crystal	symmetry	case	theory	remark	result
Y(CN2)F	P2_1/m, no. 11	Y-site Zr (Zr(Y))	r2SCAN with HSE06 band edges	-	unpaired electron number in the q = +1 state 0.00; unpaired electron number in the q = 0 state 1; unpaired electron number in the q = -1 state 0.00
chalcopyrite ZnGeAs2	-	As-site O (O(As))	r2SCAN with HSE06 band edges	-	unpaired electron number in the q = 0 state 1; unpaired electron number in the q = -1 state 0.00
SrTiSiO5	C2/c, no. 15	H in an interstitial position (H(i))	r2SCAN with HSE06 band edges	further charges may be stable	unpaired electron number in the q = +1 state 0.00; unpaired electron number in the q = 0 state 1
CeHf3O8	P-1, no. 2	O monovacancy (V(O)), 2i site at (0.07, 0.98, 0.62)	r2SCAN with HSE06 band edges	further charges may be stable	unpaired electron number in the q = +2 state 0.00; unpaired electron number in the q = +1 state 1
KCdSb	P4/nmm, no. 129	Cd interstitial (Cd(i))	r2SCAN+rVV10 with HSE06 band edges	further charges may be stable	unpaired electron number in the q = +1 state 1; unpaired electron number in the q = 0 state 0.00
MgS	R3m, no. 160	S-site P (P(S)), 3a (0, 0, 0.31)	r2SCAN with HSE06 band edges	-	unpaired electron number in the q = +3 state 0.00; unpaired electron number in the q = +2 state 1; unpaired electron number in the q = +1 state 0.00; unpaired electron number in the q = 0 state 1; unpaired electron number in the q = -1 state 0.00
rocksalt MgSe	Fm-3m, no. 225	Mg-site Cu (Cu(Mg))	r2SCAN with HSE06 band edges	further charges may be stable	unpaired electron number in the q = 0 state 1; unpaired electron number in the q = -1 state 0.00
Ag2SnTeS2	Imm2	Fe on Sn's site	r2SCAN+rVV10 with HSE06 band edges	further charges may be stable	unpaired electron number in the q = +1 state 1; unpaired electron number in the q = -1 state 5
LaY7O12	C2/c, no. 15	O interstitial (O(i))	r2SCAN with HSE06 band edges	-	unpaired electron number in the q = +1 state 1; unpaired electron number in the q = 0 state 0.00; unpaired electron number in the q = -2 state 0.00
ilmenite LiNbO3	-	Li monovacancy (V(Li))	r2SCAN with HSE06 band edges	-	unpaired electron number in the q = +2 state 1; unpaired electron number in the q = +1 state 0.00; unpaired electron number in the q = -1 state 0.00
La2MoO6	I4_1/acd, no. 142	O-site N (N(O)), Wyckoff position 32g (0.17, 0.08, 0.84)	r2SCAN with HSE06 band edges	further charges may be stable	unpaired electron number in the q = +3 state 2; unpaired electron number in the q = +2 state 1; unpaired electron number in the q = +1 state 0.00; unpaired electron number in the q = -1 state 0.00
MgSiP2	Pna2_1, no. 33	P monovacancy (V(P)), 4a (0.1, 0.15, 0.4)	r2SCAN with HSE06 band edges	further charges may be stable	unpaired electron number in the q = +3 state 0.00; unpaired electron number in the q = +2 state 1; unpaired electron number in the q = +1 state 0.00; unpaired electron number in the q = 0 state 1; unpaired electron number in the q = -1 state 0.00
Na2Ge3P3	C2/m	Na vacancy, site 4i at 0.17 0 0.36	r2SCAN with HSE06 band edges	further charges may be stable	unpaired electron number in the q = 0 state 1; unpaired electron number in the q = -1 state 0.00
Pd(NO3)2	P2_1/c, no. 14	Li in an interstitial position (Li(i))	r2SCAN+rVV10 with HSE06 band edges	further charges may be stable	unpaired electron number in the q = +1 state 0.00; unpaired electron number in the q = 0 state 1
In2Te2Se	Cc, no. 9	Te on the In site (Te(In)), 4a (0.05, 0.26, 0.51)	r2SCAN+rVV10 with HSE06 band edges	-	unpaired electron number in the q = +2 state 1; unpaired electron number in the q = +1 state 0.00; unpaired electron number in the q = 0 state 1; unpaired electron number in the q = -1 state 0.00; unpaired electron number in the q = -2 state 1; unpaired electron number in the q = -3 state 0.00
Ga2SbP	I-42d	P vacancy	r2SCAN with HSE06 band edges	-	unpaired electron number in the q = +1 state 0.00; unpaired electron number in the q = -1 state 0.00; unpaired electron number in the q = -2 state 1; unpaired electron number in the q = -3 state 0.00
Ca2LaNbO6	Pc	Li on Ca's site, site 2a at 0.23 0.25 0.75	r2SCAN with HSE06 band edges	further charges may be stable	unpaired electron number in the q = +2 state 1; unpaired electron number in the q = +1 state 0.00; unpaired electron number in the q = -1 state 0.00
Ba3(AsO4)2	R-3m	Si on As's site	r2SCAN with HSE06 band edges	further charges may be stable	unpaired electron number in the q = 0 state 1; unpaired electron number in the q = -1 state 0.00
CuAlGeS4	I-4, no. 82	S-site N (N(S))	r2SCAN with HSE06 band edges	-	unpaired electron number in the q = 0 state 1; unpaired electron number in the q = -1 state 0.00
MgHgSe2	P-4m2, no. 115	Hg monovacancy (V(Hg))	r2SCAN+rVV10 with HSE06 band edges	further charges may be stable	unpaired electron number in the q = +2 state 0.00; unpaired electron number in the q = 0 state 0.00; unpaired electron number in the q = -1 state 1; unpaired electron number in the q = -2 state 0.00
W2MoSe2S4	P-6m2, no. 187	W monovacancy (V(W))	r2SCAN+rVV10 with HSE06 band edges	further charges may be stable	unpaired electron number in the q = -3 state 1
ErBi2O4Cl	P4/mmm, no. 123	O-site N (N(O))	r2SCAN with HSE06 band edges	-	unpaired electron number in the q = +3 state 2; unpaired electron number in the q = +2 state 1; unpaired electron number in the q = +1 state 0.00; unpaired electron number in the q = 0 state 1; unpaired electron number in the q = -1 state 0.00
SrSnV2O8	C2/c, no. 15	vanadium monovacancy (v(V))	r2SCAN with HSE06 band edges	-	unpaired electron number in the q = -3 state 0.00; unpaired electron number in the q = -4 state 1; unpaired electron number in the q = -5 state 0.00
TeO3	R-3c, no. 167	Te-site Nb (Nb(Te))	r2SCAN with HSE06 band edges	-	unpaired electron number in the q = +3 state 0.00; unpaired electron number in the q = +2 state 1; unpaired electron number in the q = +1 state 0.00; unpaired electron number in the q = 0 state 1; unpaired electron number in the q = -1 state 0.00
Y3GaS6	Cmc2_1, no. 36	Ga-site Mg (Mg(Ga))	r2SCAN with HSE06 band edges	-	unpaired electron number in the q = +1 state 0.00; unpaired electron number in the q = 0 state 1; unpaired electron number in the q = -1 state 0.00
CaAlO(BO3)	Ccc2, no. 37	Al-site Mg (Mg(Al))	r2SCAN with HSE06 band edges	further charges may be stable	unpaired electron number in the q = 0 state 1; unpaired electron number in the q = -1 state 0.00
Ca5MgTe6	C2/m, no. 12	Te-site N (N(Te)), 4i site at (0.26, 0, 0.74)	r2SCAN+rVV10 with HSE06 band edges	-	unpaired electron number in the q = +2 state 1; unpaired electron number in the q = +1 state 0.00; unpaired electron number in the q = -1 state 0.00
ZrS2	P6_3mc, no. 186	Zr-site Sc (Sc(Zr))	r2SCAN+rVV10 with HSE06 band edges	further charges may be stable	unpaired electron number in the q = 0 state 1; unpaired electron number in the q = -1 state 0.00
NaCl-type KH	-	Cu in an interstitial position (Cu(i))	r2SCAN with HSE06 band edges	-	unpaired electron number in the q = +3 state 0.00; unpaired electron number in the q = +2 state 1; unpaired electron number in the q = +1 state 0.00; unpaired electron number in the q = -1 state 0.00
beta-Ga2Se3	-	Ga-site Ce (Ce(Ga)), 4a (0.03, 0.25, 0.5)	r2SCAN with HSE06 band edges	-	unpaired electron number in the q = +1 state 0.00; unpaired electron number in the q = 0 state 1
Na14Mg2Te9	P-3	Na on Mg's site	r2SCAN+rVV10 with HSE06 band edges	further charges may be stable	unpaired electron number in the q = 0 state 1; unpaired electron number in the q = -1 state 0.00
InAl3Sb4	P-43m, no. 215	Sb on the In site (Sb(In))	r2SCAN+rVV10 with HSE06 band edges	further charges may be stable	unpaired electron number in the q = +2 state 0.00; unpaired electron number in the q = +1 state 1; unpaired electron number in the q = 0 state 0.00